cesium hexachlorogermanate (Fm3̄m), substitutional Al on the Ge site by DD-RSH-CAM => transition level ε(-/+) measured from the VBM 2.47 eV, transition level ε(-/+) measured down from the CBM 3.02 eV
PbAs₂O₆ (P3̄1m), substitutional F on the O site by DFT-HSE06 => transition level ε(-/+) measured from the VBM 2.84 eV, transition level ε(-/+) measured down from the CBM 1.02 eV
calcium selenogallate (I422), substitutional Li on the Ca site by DD-RSH-CAM (remark: further charges may be stable) => transition level ε(0/+) measured from the VBM 0.12 eV, transition level ε(0/+) measured down from the CBM 2.99 eV, transition level ε(-/0) measured from the VBM 0.34 eV, transition level ε(-/0) measured down from the CBM 2.78 eV
magnesium bismuthate (P4₂/mnm), substitutional Sn on the Bi site by r2SCAN with HSE06 band edges (remark: further charges may be stable) => transition level ε(-/0) measured from the VBM 0.51 eV, transition level ε(-/0) measured down from the CBM 0.52 eV
AlGa₂Sb₃ (I4̄m2), vacancy on the Sb sublattice, 2c site (0, 0.5, 0.25) by r2SCAN+rVV10 with HSE06 band edges (remark: further charges may be stable) => transition level ε(0/+) measured from the VBM 0.29 eV, transition level ε(0/+) measured down from the CBM 0.89 eV, transition level ε(-/0) measured from the VBM 0.31 eV, transition level ε(-/0) measured down from the CBM 0.87 eV, transition level ε(3-/-) measured from the VBM 0.92 eV, transition level ε(3-/-) measured down from the CBM 0.26 eV
Cd3BeTe4 (P-43m), interstitial Cd by DFT-HSE06 (remark: further charges may be stable) => transition level ε(0/2+) measured from the VBM 1.14 eV, transition level ε(0/2+) measured down from the CBM 0.96 eV
yttrium scandate (Pnma), substitutional N on the O site, Wyckoff 8d, x = 0.19, y = 0.57, z = 0.69 by r2SCAN with HSE06 band edges (remark: further charges may be stable) => transition level ε(2+/3+) measured from the VBM 0.95 eV, transition level ε(2+/3+) measured down from the CBM 5.38 eV, transition level ε(+/2+) measured from the VBM 1.64 eV, transition level ε(+/2+) measured down from the CBM 4.69 eV, transition level ε(0/+) measured from the VBM 1.76 eV, transition level ε(0/+) measured down from the CBM 4.57 eV
baddeleyite-type hafnium oxide, defect pair of the Li interstitial and substitutional La on the Hf site by DFT-r2SCAN => transition level ε(+/2+) measured from the VBM -0.37 eV, transition level ε(0/+) measured from the VBM 0.03 eV
amorphous O₆₆.₆₇Ti₃₃.₃₃, substitutional S on the O site, mean across sites by DFT-HSE06 (remark: this method failed its lab check; a learned potential made the glass) => transition level ε(+/2+) measured from the VBM 3.50 eV, transition level ε(+/2+) measured down from the CBM 0.74 eV, transition level ε(0/+) measured from the VBM 2.06 eV, transition level ε(0/+) measured down from the CBM 2.18 eV, transition level ε(-/0) measured from the VBM 3.80 eV, transition level ε(-/0) measured down from the CBM 0.44 eV
cubic La2O3 (Ia-3), Zr on La's site, site 8a at 0 0 0 by r2SCAN with HSE06 band edges => transition level ε(0/+) measured from the VBM 4.37 eV, transition level ε(0/+) measured down from the CBM 0.55 eV
calcium orthostannate (Pbam), Sn-on-Ca antisite by DD-RSH-CAM (remark: further charges may be stable) => transition level ε(0/2+) measured from the VBM 4.22 eV, transition level ε(0/2+) measured down from the CBM 1.73 eV
ScSb3Te6 (R-3m), Zr on Sc's site by r2SCAN+rVV10 with HSE06 band edges (remark: further charges may be stable) => transition level ε(0/+) measured from the VBM 0.92 eV, transition level ε(0/+) measured down from the CBM 0.06 eV